orthorhombic Al$_4$As$_3$N in No. 38 (+3% (010) biaxial strain, out-of-plane dimension fixed) was studied in r2SCAN meta-GGA (remark: without LO-TO splitting), where its maximum zone-center phonon frequency (no LO-TO splitting) equals 538 cm^-1.